Calculated properties

## InGa2BP4 (Pm)
MACE-MPA-0 (machine-learned potential) results
mean atomic volume: 19.8 Å^3/atom